First-principles data

## HfTiCN (R3m), at 7.5 GPa
r²SCAN results
electronic DOS in a window of about ±0.2 eV centered on the Fermi energy: 0.284 states/eV per atom
avg. Fermi velocity v_F: 7.006 10⁵ m/s

## C9H10ClNO2 (P-1, no. 2)
HSE results
calculated smallest direct gap: 2.98 eV
calculated SOC-corrected band gap: 2.95 eV

## SnInNi3S2 (R-3m, no. 166)
r²SCAN results
average volume per atom: 16.0 Å3/atom

## Sn2Te5 (C2/m, no. 12)
r2SCAN+rVV10 results
K/μ: 1.82
longitudinal elastic wave velocity (v_l): 2.45 km s⁻¹
speed of sound (transverse waves): 1.38 km s⁻¹
average sound velocity: 1.53 km s⁻¹
Θ_D: 140 K
minimum lattice thermal conductivity κ_min: 0.27 W/(m·K)

## C5H8N6OS2 (P-1)
r2SCAN+rVV10 shifted to the HSE06 gap results
long-wavelength limit of the optical refractive index n_∞: 1.84
electronic part of the relative permittivity (ε_el): 3.37
refractive index at 589 nm: 1.92
zero-frequency electronic birefringence Δn(0): 0.411
optical birefringence at 589 nm: 0.539
Abbe number (ν_d): 10

## Ti2N (P-3m1)
r²SCAN results
Im ε_inter at ħω = 0.5 eV: 24
Im ε_inter at ħω = 0.75 eV: 27
Im ε_inter at ħω = 1 eV: 29
Im ε_inter at ħω = 1.25 eV: 21
Im ε_inter at ħω = 1.5 eV: 22
Im ε_inter at ħω = 2 eV: 20

## lithium tetraborate (I41cd, no. 110), n-type conduction
r2SCAN + SOC results
peak relaxation-time-normalized power factor at 300 K: 3.5 ×10¹⁰ W/(m K² s)
peak relaxation-time-normalized power factor at 600 K: 9.3 ×10¹⁰ W/(m K² s)
peak relaxation-time-normalized power factor at 900 K: 17 ×10¹⁰ W/(m K² s)

## antiperovskite SnCa3O
r²SCAN results
avg. Bader vol. (Ca): 14.4 Å³
avg. Bader vol. (Sn): 52.5 Å³
avg. Bader vol. (O): 16.2 Å³